{"formula": "CuF", "sg": "F-43m", "xc": "r2SCAN0", "net moment per formula unit [μB]": 0.00}
{"formula": "SnCd3Ag4", "sg": "Pmma", "xc": "r2SCAN", "net moment per formula unit [μB]": 0.00}
{"formula": "V16Bi3O32", "sg": "P1", "xc": "r2SCAN+U", "remark": "the magnetic order is undecided", "net moment per formula unit [μB]": 23.00}
{"formula": "magnesiochromite (Cr2MgO4)", "xc": "PBE0", "remark": "in its own antiferromagnetic order", "net moment per formula unit [μB]": 0.00}
{"formula": "Sn2FeMn3F12", "sg": "C2", "xc": "HSE06", "remark": "another spin order may be lower", "net moment per formula unit [μB]": 19.00}
{"formula": "TcMgSi62", "sg": "R3m", "xc": "r2SCANh", "remark": "the magnetic order is undecided", "net moment per formula unit [μB]": 3.00}
{"formula": "FeCdF4", "sg": "Cmmm", "xc": "r2SCAN+U", "net moment per formula unit [μB]": 0.00}
{"formula": "K3NbO8", "sg": "I-42m", "xc": "r2SCAN", "net moment per formula unit [μB]": 0.00}
{"formula": "Al16Gd8La8O47", "sg": "Pm", "xc": "r2SCAN", "remark": "the magnetic order is undecided", "net moment per formula unit [μB]": 56.00}
{"formula": "Ra2SiS4", "sg": "Pnma", "xc": "r2SCAN", "net moment per formula unit [μB]": 0.00}
{"formula": "Mn2Cu3Al", "sg": "P4mm", "xc": "PBEsol", "remark": "another spin order may be lower", "net moment per formula unit [μB]": 6.00}
{"formula": "BaSeO3", "sg": "P213", "xc": "PBE", "net moment per formula unit [μB]": 0.00}